DFT results

Compound & Symmetry & Theory & Conventional cell volume (Z = 2) [Å³] \\
\hline
TaNbReS6 & Cm & r2SCAN+D3(BJ) & 345.7 \\